First-principles data

PET-OMat-S (machine-learned potential) gives Ni2PtMn [I-4m2] a unit cell volume of 100.3 Å³, a number of formula units Z of 2 and a volume per atom of 12.54 Å³. MACE-MPA-0+D3(BJ) (machine-learned potential) gives TiSn3O8 [Immm] a unit cell volume of 285.4 Å³, a number of atoms in the cell of 24 and a volume per atom of 11.89 Å³. PET-OMat-S (machine-learned potential) predicts that Ir2Mo [Cmcm] has a unit cell volume of 177.0 Å³ and a number of atoms in the cell of 12. DFT-r2SCAN gives EuCa6 [R-3] a unit cell volume (hexagonal axes) of 908.6 Å³ and a number of formula units Z of 3. DFT-r2SCAN predicts that PdAg2Cl6 [P312] has a unit cell volume of 207.7 Å³ and a number of formula units Z of 1. DFT-HSE06 predicts that Ga3ZnLa [I-4m2] has a unit cell volume (10 atoms) of 200.2 Å³. rev-vdW-DF2 predicts that MgPbI4 [R-3m] has a unit cell volume (hexagonal axes, Z = 3) of 673.2 Å³. DFT-r2SCAN predicts that CoTeO4 [P21/c] has a unit cell volume of 132.8 Å³ and a number of atoms in the cell of 12. DFT-PBEsol gives ScAu2 [I4/mmm] a unit cell volume (6 atoms) of 107.0 Å³. PET-OMat-S (machine-learned potential) predicts that WNb3C4 [Fmm2] has a unit cell volume of 365.9 Å³ and a number of atoms in the cell of 32. SCAN+rVV10 gives Sr2OI2 [Ibam] a unit cell volume (Z = 4) of 629.8 Å³. LAK predicts that PbSiC2 [R3m] has a unit cell volume (hexagonal axes) of 175.6 Å³, a number of formula units Z of 3 and a volume per atom of 14.63 Å³. DFT-PBEsol predicts that CsNaSe [P4/nmm] has a unit cell volume (6 atoms) of 220.3 Å³ and a volume per atom of 36.72 Å³. DFT-r2SCAN gives SnCoFeV [F-43m] (remark: doubtful) a unit cell volume (Z = 4) of 217.1 Å³. DFT-r2SCAN gives magnesium pyrovanadate (Mg2V2O7) [C2/m] a unit cell volume (Z = 2) of 264.9 Å³. r2SCAN+SOC gives SrO [P42/mnm] a unit cell volume of 180.6 Å³, a number of formula units Z of 4 and a volume per atom of 22.57 Å³.